r2SCAN gives Ti2TaSb2 (P4/mbm) a magnetic moment of 0.00 μB per formula unit. PBE+U gives Eu2Pt7In16 (Cmmm) (remark: another spin order may be lower) a magnetic moment of 14.32 μB per formula unit. WC gives RuRhPt2Co2Al6 (I4mm) (remark: another spin order may be lower) a magnetic moment of 0.65 μB per formula unit. r2SCAN+U gives Mg3Ni4O8 (R-3m, No. 166) a magnetic moment of 0.00 μB per formula unit. PBE predicts that CoNiAl2 (P4/mmm) has a magnetic moment of 0.59 μB per formula unit. r2SCAN+rVV10 gives Cd6OS5 (P-4m2, No. 115) a magnetic moment of 0.00 μB per formula unit. r2SCAN+rVV10 predicts that Mn2VS3 (P63/mcm) has a magnetic moment of 0.00 μB per formula unit. r2SCAN predicts that zinc metagermanate (Aem2, No. 39) has a magnetic moment of 0.00 μB per formula unit. r2SCAN+rVV10 predicts that GdI (R-3m) has a magnetic moment of 7.95 μB per formula unit. PBE+D3 gives YbP (Fm-3m) a magnetic moment of 0.00 μB per formula unit. PBE predicts that CrFe4B2Si (I4/mcm) has a magnetic moment of 6.14 μB per formula unit. r2SCAN gives Ba3P14 (P2_1/c, No. 14) a magnetic moment of 0.00 μB per formula unit. r2SCANh predicts that Ca2Sn2OsO4(SO4)5 (P1, No. 1) (remark: the magnetic order is undecided) has a magnetic moment of 2.00 μB per formula unit. PBEsol gives Fe12Co3Ni (Pm-3m, No. 221) (remark: another spin order may be lower) a magnetic moment of 35.56 μB per formula unit. r2SCAN predicts that NbPt (Pmmn) has a magnetic moment of 0.00 μB per formula unit. PBE+U predicts that Cs2CrV4O13 (Cm, No. 8) (remark: another spin order may be lower) has a magnetic moment of 2.0 μB per formula unit. r2SCAN gives Ba3AuH5 (P-6m2, No. 187) a magnetic moment of 0.00 μB per formula unit. PBE0 gives praseodymium oxychloride (P4/nmm, No. 129) (remark: other calculations of this phase find no net moment) a magnetic moment of 2.00 μB per formula unit. AM05 gives Ta2FeCoNi4 (Cmmm, No. 65) (remark: another spin order may be lower) a magnetic moment of 2.27 μB per formula unit. rev-vdW-DF2 predicts that VWSSe3 (P3m1, No. 156) (remark: another spin order may be lower) has a magnetic moment of 0.75 μB per formula unit. r2SCAN+U gives vanadium(III) oxyfluoride (Pnma, No. 62) a magnetic moment of 2.00 μB per formula unit. r2SCAN+rVV10 predicts that Th3C4Sb (I-42m, No. 121) has a magnetic moment of 0.00 μB per formula unit. r2SCAN gives Be2O(CN2) (P-4m2, No. 115) a magnetic moment of 0.00 μB per formula unit. PBEsol predicts that Rb2CuTlF6 (Fm-3m) has a magnetic moment of 0.32 μB per formula unit. r2SCAN predicts that Cs2PtAs2 (P2_1/c, No. 14) has a magnetic moment of 0.00 μB per formula unit. r2SCANh predicts that M'-yttrium tantalate has a magnetic moment of 0.00 μB per formula unit. PBEsol gives MnNiTi2O6 (R3, No. 146) (remark: not the ground state; doubtful) a magnetic moment of 6.89 μB per formula unit. r2SCAN predicts that PaPd2Sn (Fm-3m, No. 225) has a magnetic moment of 0.7 μB per formula unit. r2SCAN predicts that FeCoPtNi (Pmm2, No. 25) (remark: another spin order may be lower) has a magnetic moment of 5.97 μB per formula unit. r2SCAN predicts that Lu3HfPt4Sn4 (P-62m, No. 189) has a magnetic moment of 0.00 μB per formula unit. PBEsol gives Y2TiAl3 (R-3m, No. 166) a magnetic moment of 0.00 μB per formula unit. r2SCAN gives CaCd2V2O7 (Cmc2_1, No. 36) a magnetic moment of 0.00 μB per formula unit.